Calculations on interstitial H in In2Se3 (space group Cc) (in the growth that favours it most) with r2SCAN+rVV10 with HSE06 band edges (remark: further charges may be stable) yield a formation energy with Fermi level in mid gap of 0.80 eV.